With r²SCAN+rVV10, we obtain for BaCdSbH (space group P4/nmm) a net magnetic moment per formula unit of 0.00 μB.
Calculations on LiCuSiS3 (space group C2221) with HSE06 yield a magnetic moment per formula unit of 0.00 μB.
With PBE+U, we obtain for Li5V2O6 (space group Cc, No. 9) a magnetic moment of 0.00 μB per formula unit.
With r2SCAN, we obtain for ZnAu2SiTe4 (space group I-4, No. 82) a magnetic moment of 0.00 μB per formula unit.
With r2SCAN, we obtain for Sc2Co (space group I4/mcm, No. 140) a magnetic moment of 0.00 μB/formula unit.
Calculations on LaTc4Ge2 (space group Cmmm, No. 65) with r2SCAN yield a magnetic moment per formula unit of 0.00 μB.
With r2SCAN, we obtain for barium copper tin sulfide (space group P3121, No. 152) a net magnetic moment of 0.00 μB per formula unit.
Calculations on Al3BO6 (space group P31m) with r2SCAN yield a net moment of 0.00 μB per formula unit.
With PBEsol, we obtain for Sc2NiGaO6 (space group R3) (remark: another spin order may be lower) a magnetic moment of 1.0 μB/formula unit.
With r2SCAN, we obtain for FeNi6Ga (space group P4/mmm, No. 123) a net magnetic moment of 6.38 μB/formula unit.
With r²SCAN+rVV10, we obtain for MgMoTeO6 (space group P21212) a net magnetic moment per formula unit of 0.00 μB.
With r2SCAN, we obtain for Fe3Ir13 (space group Amm2) a magnetic moment of 0.00 μB per formula unit.
Calculations on Th2SbON (space group I-4m2, No. 119) with r²SCAN+rVV10 yield a net magnetic moment of 0.00 μB per formula unit.
Calculations on Ca3Cu6(PO4)8 (space group P1) with r2SCAN yield a magnetic moment of 1.48 μB per formula unit.
With HSE06, we obtain for K2Ba(O2)2 (space group C2/m, No. 12) a total magnetic moment of 0.00 μB/formula unit.
Calculations on TeSe3O8 (space group Pm, No. 6) with r2SCAN yield a net magnetic moment of 0.00 μB per formula unit.
With r2SCAN, we obtain for HfMnGe (space group P-62m, No. 189) a net magnetic moment per formula unit of 2.81 μB.
Calculations on Li3AuO3 (space group P42/mnm, No. 136) with r2SCAN yield a magnetic moment of 0.00 μB per formula unit.
With r2SCAN, we obtain for TaVRu (space group I4mm, No. 107) a net magnetic moment per formula unit of 0.00 μB.
With r2SCAN, we obtain for Li2Pd (space group P63/mmc) a net moment of 0.00 μB/formula unit.
With r2SCAN, we obtain for dizirconium silicide (space group Pnma, No. 62) (remark: the magnetic order is undecided) a net moment of 0.00 μB per formula unit.
With PBE, we obtain for ErNi4Hg (space group F-43m, No. 216) (remark: 4f moments left out) a magnetic moment per formula unit of 0.00 μB.
Calculations on Y8O7 (space group Fm-3m) with r2SCAN yield a magnetic moment of 0.00 μB per formula unit.
With r2SCAN, we obtain for LuCu4Ag (space group F-43m, No. 216) a net moment per formula unit of 0.00 μB.